{"compound": "rhombohedral Sc3Rh4", "space_group": "No. 148", "method": "DFT-r2SCAN", "hyperbolic window width [eV]": 0.00, "mean ε2 over 800–2500 nm (interband only, no Drude term)": 49}
{"compound": "trigonal CaSn(SO4)2", "space_group": "No. 164", "method": "DFT-r2SCAN", "bulk/shear modulus ratio": 3.70, "speed of sound (longitudinal) [km s⁻¹]": 5.20, "transverse speed of sound [km s⁻¹]": 2.32, "average speed of sound [km s⁻¹]": 2.62, "θD [K]": 317, "theoretical minimum κL [W m⁻¹ K⁻¹]": 0.91}
{"compound": "tetragonal MgAs2", "space_group": "No. 98", "system": "n-type conduction", "method": "r2SCAN with spin–orbit coupling", "absolute Seebeck coefficient S(T = 300 K) at doping level N = 1e+18 cm⁻³ [μV/K]": -270, "absolute Seebeck coefficient S(T = 300 K) at doping level N = 1e+19 cm⁻³ [μV/K]": -106, "absolute Seebeck coefficient S(T = 300 K) at doping level N = 1e+20 cm⁻³ [μV/K]": -78}
{"compound": "orthorhombic YCuHf2N4", "space_group": "No. 63", "method": "DFT-r2SCAN", "Debye temperature ΘD from the average sound velocity [K]": 527.5}
{"compound": "monoclinic Mg2HfSnN4", "space_group": "No. 10", "method": "DFT-r2SCAN", "electron effective mass m* [mₑ]": 0.43}
{"compound": "tetragonal Y5Pd2Te", "space_group": "No. 140", "method": "DFT-r2SCAN", "Pd-site Vzz [×10²¹ V/m²]": -2.28, "ηQ(Pd)": 0.40, "Pd quadrupolar coupling constant CQ (absolute value) [MHz]": 36.3, "highest zero-field quadrupole resonance frequency of the Pd nuclei [MHz]": 10.6, "Te-site Vzz [×10²¹ V/m²]": 2.51, "ηQ(Te)": 0.00}
{"compound": "trigonal Ir3AgCu2", "space_group": "No. 156", "system": "+1% isotropic strain within the (10-10) plane", "method": "DFT (LDA)", "average DOS within approximately ±0.2 eV of the Fermi level [states/eV per atom]": 0.840}
{"compound": "Remeika phase Y3Co4Ge13", "method": "DFT-r2SCAN", "minimum Co–Ge interatomic distance [Å]": 2.38, "smallest germanium–germanium separation d_min [Å]": 2.67, "minimum Y–Ge interatomic distance [Å]": 3.06}
{"compound": "orthorhombic Ba2Ag5GaAl4", "space_group": "No. 38", "method": "DFT-r2SCAN", "5p orbital population per Ba atom (occupied states)": 6.0, "centre of gravity of the occupied Ba 5p states with respect to the Fermi energy [eV]": -13.97, "4d orbital population per Ag atom (occupied states)": 9.8, "centre of gravity of the occupied Ag 4d states with respect to the Fermi energy [eV]": -5.40, "4s orbital population per Ga atom (occupied states)": 1.2, "centre of gravity of the occupied Ga 4s states with respect to the Fermi energy [eV]": -6.44}
{"compound": "film of cubic CaF2(110) on trigonal Si3N4(10-10)", "method": "r2SCAN+rVV10", "separation work [J/m2]": 1.74, "shortest nearest-neighbour distance across the interface [Å]": 1.62, "interface dipole [eV]": -1.29}
{"compound": "rhombohedral Zr2GaN", "space_group": "No. 160", "method": "DFT-r2SCAN", "ħω_p [eV]": 3.93, "square root of the mean-square Fermi velocity [×10⁵ m/s]": 5.12, "ρ0λ product [×10⁻¹⁶ Ω m²]": 16.8, "min. plasma freq. [eV]": 2.95, "plasma frequency along the direction where it is highest [eV]": 4.34, "resistivity–mean free path product along the best axis [×10⁻¹⁶ Ω m²]": 14.4}
{"compound": "InVTe2O8", "space_group": "P21/c", "method": "r2SCAN+rVV10 shifted to the HSE06 gap", "direct optical absorption onset E_onset at 1 μm⁻¹ [eV]": 4.10, "theoretical onset energy in excess of the band gap Eg [eV]": 0.02, "direct optical absorption onset E_onset at 10 μm⁻¹ [eV]": 4.57, "α_dir(589 nm) [per μm]": 0.00, "limiting efficiency of a 0.5-micrometre-thick solar cell based on the direct absorption spectrum [%]": 0.0}
{"compound": "hcp lithium metal", "space_group": "No. 194", "method": "DFT-r2SCAN", "electronic density of states at the Fermi level N(EF) [per eV per atom]": 0.46}
{"compound": "triclinic MgMn2P2O8F2", "space_group": "No. 2", "system": "neutral missing Mn atom (v_Mn) (site 2 of 2), 30-site supercell", "method": "DFT (LDA)", "net spin magnetic moment per cell [μ_B]": 3, "max. atomic spin moment ms [μ_B]": 3.710}
{"compound": "cubic PdInSb", "space_group": "No. 216", "system": "121Sb Mössbauer spectrum", "method": "DFT-r2SCAN", "δIS (Sb, rel. to InSb) [mm/s]": -0.96, "nuclear quadrupole coupling constant of antimony [mm/s]": 0.00}
{"compound": "monoclinic Zr2Rh2BiSb", "space_group": "No. 6", "method": "r2SCAN with spin–orbit coupling", "SOC-induced valence-band spin splitting [meV]": 0.00, "spin-splitting energy ΔE (CB) [meV]": 29, "coefficient α of the linear-in-k spin splitting in the conduction band [eV Å]": 0.19}
{"compound": "rhombohedral SrWF6", "space_group": "No. 148", "method": "r2SCAN+U", "theoretical direct gap Eg^dir [eV]": 2.38, "theoretical Eg^SOC [eV]": 2.16}
{"compound": "HfPt12Sn3", "space_group": "P4/mmm", "method": "DFT-r2SCAN", "mean Hf Bader volume [Å³]": 11.2, "mean Pt Bader volume [Å³]": 17.3, "mean Sn Bader volume [Å³]": 13.7}
{"compound": "Ba3Pt2As4", "space_group": "C2/m", "method": "r2SCAN+rVV10", "elastic stiffness constant C44 [GPa]": 24.3, "elastic stiffness constant C55 [GPa]": 37.0, "elastic stiffness constant C66 [GPa]": 35.8, "elastic stiffness constant C15 [GPa]": 0.2, "elastic stiffness constant C25 [GPa]": -19.5, "elastic stiffness constant C35 [GPa]": -11.3}
{"compound": "trigonal Ca9Sn3O2", "space_group": "No. 164", "method": "DFT-r2SCAN", "rigidity modulus [GPa]": 43.0, "elastic modulus [GPa]": 99.6, "Poisson coefficient": 0.16, "density [g/cm³]": 3.56, "inverse volume compressibility [GPa]": 48.7, "universal anisotropy index A^U": 0.07}
{"compound": "SrAgSn3", "space_group": "I4mm", "method": "DFT-r2SCAN", "theoretical Eg^SOC [eV]": 0.00}
{"compound": "TlI-type silver(I) chloride", "method": "DFT-r2SCAN", "remark": "elastically unstable", "elastic stiffness constant C11 [GPa]": 84.2, "elastic stiffness constant C12 [GPa]": 30.8, "elastic stiffness constant C13 [GPa]": 61.5, "elastic stiffness constant C22 [GPa]": 50.2, "elastic stiffness constant C23 [GPa]": 41.0, "elastic stiffness constant C33 [GPa]": 76.3}
{"compound": "rhombohedral CaMg2Cu2Ge2", "space_group": "No. 166", "method": "DFT-r2SCAN", "electronic density of states at the Fermi level N(EF) [per eV per atom]": 0.21}
{"compound": "film of monoclinic Pd5B2(201) on paraelectric BaAl2O4(0001)", "method": "r2SCAN+rVV10", "shortest nearest-neighbour distance across the interface [Å]": 2.20, "interface dipole [eV]": 0.61}
{"compound": "tetragonal Sn3SbTe2", "space_group": "No. 107", "method": "r2SCAN+rVV10", "product of resistivity and electron mean free path along the least favourable axis [×10⁻¹⁶ Ω m²]": 39.4}
{"compound": "ScAuTe3", "space_group": "Cmc21", "method": "HSE06+D3(BJ)", "heat of formation [eV atom⁻¹]": -0.58}
{"compound": "hexagonal plutonium trichloride", "space_group": "No. 176", "method": "DFT-r2SCAN", "electron effective mass along the c axis [mₑ]": 6.9}
{"compound": "tetragonal Ag2MgSiSe4", "space_group": "No. 121", "method": "r2SCAN+rVV10", "energy separation ΔE to the next valence band [eV]": 0.00}
{"compound": "brannerite-type ZnV2O6", "space_group": "C2/m", "system": "Zn vacancy, in the growth that favours it most", "method": "r2SCAN with HSE06 band edges", "energy of formation for net charge +4 with the electron chemical potential at the VBM [eV]": -0.71, "energy of formation for net charge +3 with the electron chemical potential at the VBM [eV]": -0.31, "energy of formation for net charge +2 with the electron chemical potential at the VBM [eV]": 0.49, "energy of formation for net charge 0 with the electron chemical potential at the VBM [eV]": 4.00, "energy of formation for net charge -2 with the electron chemical potential at the VBM [eV]": 5.96}
{"compound": "cuprite copper(I) oxide", "system": "Mg-N pair (Mg_Cu–N_O)", "method": "DFT-HSE06", "remark": "Mg_Cu–N_O(+1) has rearranged away from the named sites", "M_tot (q = +1) [μ_B]": 1}
{"compound": "monoclinic Mo3S5Te", "space_group": "No. 8", "method": "HSE06+D3", "mean interlayer distance [Å]": 6.494}
{"compound": "La2O2Te", "space_group": "I4/mmm", "method": "r2SCAN with spin–orbit coupling", "SOC-induced valence-band spin splitting [meV]": 0.00, "spin-splitting parameter α of the valence band [eV Å]": 0.00, "spin-splitting energy ΔE (CB) [meV]": 0.00, "coefficient α of the linear-in-k spin splitting in the conduction band [eV Å]": 0.00}